Simulation summary

We ran r2SCAN meta-GGA on Sr2Ti2SbAsOF2 (I4mm) and found that its number of 4s electrons per arsenic atom in filled states is 1.7, its normalized first moment of the occupied As 4s projected density of states about the VBM is -10.81 eV, its number of 4p electrons per arsenic atom in filled states is 4.3, its normalized first moment of the occupied As 4p projected density of states about the VBM is -2.56 eV, its number of 2p electrons per oxygen atom in filled states is 4.9 and its normalized first moment of the occupied O 2p projected density of states about the VBM is -6.10 eV.

When Y4As3P (Cmmm) is calculated with r2SCAN meta-GGA, the interband ε_2 at 3 eV is 9.2 and the interband ε_2 at 5 eV is 9.1.

When a (1 1 -1)-oriented surface of monoclinic YP5O14 (C2/c, #15) (terminated by O over a half-occupied layer of O, 2 O and PO) is calculated with r2SCAN meta-GGA, the specific surface energy is 0.8 J/m^2.

We ran HSE06 hybrid DFT on orthorhombic InCa3P3 (Pnma, #62) and found that its calculated E_g (direct) is 1.67 eV and its bandgap calculated with spin–orbit coupling (SOC) is 1.67 eV.

We ran MACE-MPA-0 (machine-learned potential) on monoclinic TiCrNaS4 (Cm, #8) (at a pressure of 10 GPa) and found that its softest optical mode frequency at q = 0 (negative if unstable) is 111.9 cm-1.

When B substituting for Si (next to 3 Ge and 1 Si) in Sn3Ge5Si4 (Pm) (25% B) is calculated with HSE06 hybrid DFT, the DOS within ~0.4 eV of E_F is 0.155 states/eV per atom.

When orthorhombic Al2Co3Ge2 (Immm, #71) (ε_biax = +0.5% in the (100) plane) is calculated with CHGNet 0.3.0 (machine-learned potential), the softest optical mode frequency at q = 0 (negative if unstable) is 56.56 cm-1.

We ran HSE06 + SOC on p-type transport in monoclinic AgYSrS3 (C2/m, #12) and found that its thermopower S with 1e+18 carriers/cm³ at room temperature is 506 μV K⁻¹, its thermopower S with 1e+19 carriers/cm³ at room temperature is 310 μV K⁻¹, its thermopower S with 1e+20 carriers/cm³ at room temperature is 124 μV K⁻¹ and its thermopower S with 1e+21 carriers/cm³ at room temperature is 10 μV K⁻¹.

We ran DFT (PBEsol) on orthorhombic RhLiF4 (Cmmm, #65) and found that its softest optical mode frequency at q = 0 (negative if unstable) is 61.53 cm-1.

We ran HSE06 + SOC on n-type carriers in orthorhombic BiSrO2I (Cmcm, #63) and found that its maximum S²σ/τ at room temperature is 10 ×10¹⁰ W/(m K² s), its maximum S²σ/τ at 600 K is 19 ×10¹⁰ W/(m K² s) and its maximum S²σ/τ at 900 K is 28 ×10¹⁰ W/(m K² s).

When tetragonal Rh9Nb2Ti (P4/mmm, #123) is calculated with r2SCAN meta-GGA, the optical reflectivity R at 450 nm is 68 %, the optical reflectivity R at 550 nm is 63 %, the optical reflectivity R at 633 nm is 65 % and the optical reflectivity R at 650 nm is 66 %.

We ran r2SCAN+rVV10 on non-crystalline B47N29Si24 (density 2.443 g/cm³) (remark: a learned potential made the glass; this method failed its lab check; its conductivities tend to be low) and found that its AF thermal conductivity at 600 K is 1.31 W m⁻¹ K⁻¹.

We ran rev-vdW-DF2 on MgRu6As4 (P-6m2) and found that its DOS within ~0.4 eV of E_F is 0.665 states/eV per atom.

When Ca2YMgTe4 (P2/m) is calculated with r2SCAN+rVV10, the hyperbolic spectral bandwidth Δ(ħω) is 0.00 eV and the average interband ε₂ between 800 and 2500 nm is 2.8.

We ran DFT (PBEsol) on orthorhombic TlLiNa2I4 (Cmmm, #65) (ε_biax = -0.5% in the (010) plane) and found that its strain energy is 0.260 meV per atom and its mean in-plane stress (negative in compression) is -0.221 GPa.

We ran r2SCAN meta-GGA on orthorhombic Pt5Ti3 (Ibam, #72) and found that its resistivity–mean free path product along the worst axis is 27.8 ×10⁻¹⁶ Ω m².

When Cs4Zr6BBr17 (P-421m) is calculated with r2SCAN+rVV10 shifted to the HSE06 gap, the calculated onset–gap separation (E_onset − E_gap) is 0.06 eV, the optical absorption edge at 10 μm⁻¹ (direct transitions only) is 1.80 eV, the linear absorption coefficient (direct transitions, 589 nm) is 0.00 per μm and the photovoltaic efficiency limit of a 0.5 μm film from direct optical transitions is 13.9 %.

When TiTe2 (P63mc) is calculated with optB86b-vdW+SOC, the DOS within ~0.2 eV of E_F is 0.536 states/eV per atom.

We ran r2SCAN meta-GGA on LuYO3 (Pnma) and found that its ⟨q_Bader⟩(Lu) is 2.16 e, its ⟨q_Bader⟩(Y) is 2.21 e and its ⟨q_Bader⟩(O) is -1.46 e.

We ran r2SCAN+rVV10 on orthorhombic N2H8MoS4 (Pnma, #62) and found that its ⟨q_Bader⟩(N) is -1.15 e, its ⟨q_Bader⟩(H) is 0.48 e, its ⟨q_Bader⟩(Mo) is 1.62 e and its ⟨q_Bader⟩(S) is -0.80 e.

We ran DFT (PBEsol) on BeCdGeS3O (P1) and found that its softest optical mode frequency at q = 0 (negative if unstable) is 82.57 cm-1, its mean high-frequency relative permittivity is 5.953 and its orientationally averaged refractive index in the long-wavelength limit is 2.440.

We ran r2SCAN meta-GGA on orthorhombic GaSbO4 (Cmmm, #65) (temperature: 300) and found that its largest principal value of the r2SCAN BTE lattice thermal conductivity tensor at room temperature is 44.78 W m⁻¹ K⁻¹, its isotope-pure κ_ph at room temperature, averaged over directions (BTE, r2SCAN) is 33.51 W m⁻¹ K⁻¹, its four-phonon scattering fraction for heat-carrying modes at room temperature from the Boltzmann transport equation with r2SCAN is 4.2 %, its phonon mean-free-path at a normalised accumulated thermal conductivity of 0.5 at room temperature (Peierls–Boltzmann equation, r²SCAN) is 60.3 nm, its phononic thermal conductivity κ_ph parallel to the crystallographic a axis at room temperature from the BTE at the r2SCAN level is 19.28 W m⁻¹ K⁻¹ and its r2SCAN lattice thermal conductivity κ_L in the b direction at room temperature from the phonon Boltzmann equation is 35.17 W m⁻¹ K⁻¹.

We ran r2SCAN+rVV10 on CaZrSe3 (P63/mmc) and found that its interband ε_2 at 0.5 eV is 8.9, its interband ε_2 at 0.75 eV is 5.7, its interband ε_2 at 1 eV is 12, its interband ε_2 at 1.25 eV is 6.1, its interband ε_2 at 1.5 eV is 4.0 and its interband ε_2 at 2 eV is 6.8.

We ran r2SCAN+rVV10 on rhombohedral AcIn2KBr6 (R3, #146) and found that its avg. Bader vol. (K) is 21.7 Å3, its avg. Bader vol. (In) is 34.5 Å3, its avg. Bader vol. (Ac) is 26.3 Å3 and its avg. Bader vol. (Br) is 43.0 Å3.

Experimentally, Ga2O3 (β, C2/m) has a defect level above the valence band of 1.05 eV (for Mg, acceptor, peak specific to Mg doping, approximate, PICTS). We ran PBE0 on a Mg dopant on a Ga site in beta-Ga2O3 (C2/m, #12) and found that its (+1/0) level relative to the valence band maximum is 0.77 eV and its (0/−1) level relative to the valence band maximum is 1.18 eV.

When orthorhombic Al8PdIr2 (Immm, #71) is calculated with r2SCAN meta-GGA, the principal component of the electric field gradient at the palladium site is 4.32 ×10²¹ V/m², the electric field gradient asymmetry η at the palladium nucleus is 0.54, the unsigned quadrupole coupling constant (QCC) of Pd is 68.9 MHz and the maximum palladium nuclear quadrupole resonance (NQR) frequency is 19.7 MHz.

When tetragonal YLaO2H2 (P-4m2, #115) (superlattice with a 1 + 1 repeat) is calculated with DFT-LDA, the mean high-frequency relative permittivity is 5.062, the orientationally averaged refractive index in the long-wavelength limit is 2.250 and the refractive index difference n_e − n_o is 0.000.

When monoclinic UEr2Sr3As6 (C2/m, #12) is calculated with r2SCAN+rVV10, the enthalpy of formation is -1.4 eV/atom.

When tetragonal NbAlO4 (I-4m2, #119) is calculated with r2SCAN meta-GGA, the ω_max(Γ) of the simulation cell is 930.9 cm-1.

We ran HSE06 with spin-orbit coupling on monoclinic BiSb3S6 (P2_1/m, #11) (donors: 5, acceptors: 5, bias: 0.3) and found that its calculated smallest vertical gap relative to the band gap E_g is 0.00 eV and its m*_DOS,e (n side) is 1.11 m0.

When a neutral O monovacancy (3-fold site) in orthorhombic CoAuNa4O5 (Cmcm, #63) (44-atom supercell) is calculated with optB88-vdW (remark: doubtful), the calculated max. energy gap near E_F is 0.320 eV.

We ran r2SCAN + SOC on beta-AgMgSb (remark: The undoped crystal's own electrons and holes change the coefficient by 10 μV/K or more up to 10²¹ per cm³ at 300 K, up to 10²¹ at 600 K and up to 10²¹ at 900 K, and the second set's often at heavier doping and lower temperature too. Those values hang on the overlap, and on giving electrons and holes the same relaxation time. r2SCAN can close a real gap. HSE06 gives these bands no gap) and found that its 300 K intrinsic carrier concentration is 4.5e+20 cm^-3, its 600 K intrinsic carrier concentration is 4.7e+20 cm^-3 and its 900 K intrinsic carrier concentration is 5.1e+20 cm^-3.